Calculated properties

Q: What does r2SCAN+rVV10 give for ordered AgTe0.5Se0.5 (space group P1, #1)?
A: The nearest-neighbour Ag–Se distance is 2.60 Å and the nearest-neighbour Ag–Te distance is 2.76 Å.

Task: estimate the r²SCAN result for U3Si (space group Pm-3m).
Answer: nearest-neighbour U–Si distance 3.00 Å and shortest U–U distance 3.00 Å

Task: estimate the r²SCAN result for HfTi (space group Cmcm).
Answer: shortest Ti–Ti distance 2.73 Å and nearest-neighbour Hf–Ti distance 2.93 Å

Task: estimate the r2SCAN+rVV10 result for LaAgSnTe3 (space group Cmcm).
Answer: nearest-neighbour Ag–Te distance 2.80 Å, nearest-neighbour La–Te distance 3.22 Å and nearest-neighbour Sn–Te distance 3.26 Å

Q: What does r²SCAN give for ScPt2Sn2 (space group P21/m)?
A: The nearest-neighbour Sc–Pt distance is 2.60 Å and the nearest-neighbour Pt–Sn distance is 2.70 Å.

Task: estimate the r²SCAN result for AgLiSe (space group Fddd, #70).
Answer: nearest-neighbour Ag–Se distance 2.49 Å and nearest-neighbour Li–Se distance 2.59 Å

Task: estimate the r²SCAN result for Fe8VSc3 (space group R3m, #160).
Answer: shortest Fe–Fe distance 2.45 Å, nearest-neighbour Sc–Fe distance 2.86 Å and nearest-neighbour V–Fe distance 2.86 Å

Q: What does r2SCAN+rVV10 give for C12H11ClN2O3 (space group P21)?
A: The nearest-neighbour C–Cl distance is 1.74 Å.

Task: estimate the r²SCAN result for ordered Ba0.75Sr0.25 (space group Immm, #71).
Answer: nearest-neighbour Ba–Sr distance 4.35 Å

Q: What does r²SCAN give for AlSr2Si2 (space group C2/m, #12)?
A: The shortest Si–Si distance is 2.34 Å, the nearest-neighbour Al–Si distance is 2.49 Å and the nearest-neighbour Sr–Si distance is 3.15 Å.

Task: estimate the r²SCAN result for Bi2GdO4At (space group P4/mmm, #123).
Answer: nearest-neighbour Bi–O distance 2.25 Å, nearest-neighbour Gd–O distance 2.42 Å and nearest-neighbour Bi–At distance 3.72 Å

Task: estimate the r²SCAN result for CrAgAu6 (space group P4/mmm).
Answer: shortest Au–Au distance 2.87 Å, nearest-neighbour Cr–Au distance 2.87 Å and nearest-neighbour Ag–Au distance 2.91 Å

Task: estimate the r²SCAN result for PtRuCaSi2 (space group I-4m2, #119).
Answer: nearest-neighbour Pt–Si distance 2.40 Å, nearest-neighbour Ru–Si distance 2.40 Å and nearest-neighbour Ca–Si distance 3.16 Å

Task: estimate the r2SCAN+U+rVV10 result for MoMnCsCl6 (space group P312, #149).
Answer: nearest-neighbour Mo–Cl distance 2.48 Å, nearest-neighbour Mn–Cl distance 2.54 Å and nearest-neighbour Cs–Cl distance 3.42 Å

Q: What does r2SCAN+rVV10 give for SnCu2BaTe4 (space group I222, #23)?
A: The nearest-neighbour Cu–Te distance is 2.47 Å, the nearest-neighbour Sn–Te distance is 2.77 Å and the nearest-neighbour Ba–Te distance is 3.59 Å.

Q: What does r²SCAN give for K4Na2Pd(HIO6)2·8H2O (space group P-1)?
A: The nearest-neighbour H–O distance is 0.97 Å, the nearest-neighbour I–O distance is 1.83 Å, the nearest-neighbour Pd–O distance is 2.00 Å, the nearest-neighbour Na–O distance is 2.34 Å and the nearest-neighbour K–O distance is 2.68 Å.

Q: What does r2SCAN+rVV10 give for Ag2CeBa2Se5 (space group C2/m, #12)?
A: The nearest-neighbour Ag–Se distance is 2.61 Å, the nearest-neighbour Ce–Se distance is 2.84 Å and the nearest-neighbour Ba–Se distance is 3.22 Å.

Task: estimate the r2SCAN+U result for MnHgO3 (space group P-1, #2).
Answer: nearest-neighbour Mn–O distance 1.88 Å and nearest-neighbour Hg–O distance 2.15 Å

Task: estimate the r²SCAN result for La3Co4Ga4 (space group I-43m).
Answer: nearest-neighbour Co–Ga distance 2.38 Å and nearest-neighbour La–Ga distance 3.09 Å

Task: estimate the r²SCAN result for Al4RuNi3 (space group P4/mmm, #123).
Answer: nearest-neighbour Ni–Al distance 2.48 Å and nearest-neighbour Ru–Al distance 2.53 Å

Q: What does r2SCAN+rVV10 give for BiAgCa2Se4 (space group P2/m, #10)?
A: The nearest-neighbour Bi–Se distance is 2.92 Å, the nearest-neighbour Ag–Se distance is 2.93 Å and the nearest-neighbour Ca–Se distance is 2.93 Å.

Task: estimate the r2SCAN+rVV10 result for Cs2Ag2Cd (space group R-3m).
Answer: nearest-neighbour Ag–Cd distance 2.83 Å and nearest-neighbour Cs–Ag distance 3.42 Å

Task: estimate the r2SCAN+rVV10 result for Rb2PoSe4 (space group C2/m, #12).
Answer: shortest Se–Se distance 2.39 Å, nearest-neighbour Po–Se distance 2.90 Å and nearest-neighbour Rb–Se distance 3.48 Å

Q: What does r²SCAN give for WZn2CuO6 (space group P1, #1)?
A: The nearest-neighbour W–O distance is 1.84 Å, the nearest-neighbour Cu–O distance is 1.91 Å and the nearest-neighbour Zn–O distance is 1.91 Å.